Simulation summary

Compound & Space group & Method & Remark & Result \\
\hline
Cs$_{3}$AsTe$_{3}$ & C2/m & r2SCAN+rVV10 & - & hull distance 60 meV atom⁻¹; E$_{coh}$ 2.74 eV per atom; density ρ 4.09 g cm⁻³; ΔE$_{f}$ with SOC -0.889 eV per atom \\
tetragonal TiAl (101) deposited on orthorhombic BaPdS$_{2}$ (110) & - & r2SCAN+rVV10 with HSE06 band edges & this method failed a lab check: a barrier's change between two metals on one substrate & electron barrier height 0.120 eV; hole barrier height 1.08 eV \\